Calculated properties

Compound	Symmetry	Case	Method	Total magnetic moment per atom [μ_B/atom]	expt.
TaGaAl2	I4/mmm, tetragonal	-	r2SCAN	0.0	-
D03 Fe3Co	Fm-3m	-	r2SCAN	2.4	Fe3Co (phase not stated): saturation moment per atom 2.5 μB (approximate peak value of Fe-Co alloys near this composition)
Li2MgHgB2	P3m1, trigonal	-	r2SCAN	0.0	-
W4MnB3	I4/mcm	-	r2SCAN	0.0	-
Sc3CuC	Pm-3m, cubic	-	r²SCAN+rVV10	0.3	-
AlSnF5	P2_1, monoclinic	-	r2SCAN	0.0	-
LiGeBr3	R3c	-	r²SCAN+rVV10	0.0	-
V3Co2P	Fd-3m, cubic	-	r2SCAN	0.8	-
LiSH	Ama2, orthorhombic	-	r²SCAN+rVV10	0.0	-
MnSiS3	-	2D slab	PBE	0.5	-
Mg2ThSe4	Cccm, orthorhombic	-	r²SCAN+rVV10	0.0	-
RbPS2F2	C2/c, monoclinic	-	r²SCAN+rVV10	0.0	-